Simulation summary

With DFT-r2SCAN, we obtain for Ba2MgZn4Sn3 (P-4m2, no. 115) a distance between the nearest zinc and tin atoms of 2.72 Å, a distance between the nearest magnesium and zinc atoms of 2.82 Å and a distance between the nearest barium and tin atoms of 3.53 Å. With DFT-r2SCAN, we obtain for YMg3Ni7Rh (R3m, no. 160) a Ni–Ni nearest-neighbor distance of 2.39 Å, a distance between the nearest nickel and rhodium atoms of 2.53 Å, a distance between the nearest magnesium and nickel atoms of 2.75 Å and a distance between the nearest yttrium and rhodium atoms of 2.85 Å. With DFT-r2SCAN, we obtain for skutterudite CeOs4P12 a P–P nearest-neighbor distance of 2.32 Å, a distance between the nearest osmium and phosphorus atoms of 2.36 Å and a distance between the nearest cerium and phosphorus atoms of 3.10 Å. With DFT-r2SCAN, we obtain for Sc4HfZr3 (Pmn2_1, no. 31) a distance between the nearest hafnium and zirconium atoms of 3.14 Å, a Zr–Zr nearest-neighbor distance of 3.14 Å, a distance between the nearest scandium and hafnium atoms of 3.17 Å and a distance between the nearest scandium and zirconium atoms of 3.18 Å.